Computed values

- wurtzite CdTe: r2SCAN+rVV10 flatness of the Wulff construction 1, mean specific surface energy of the Wulff polyhedron 0.39 J/m^2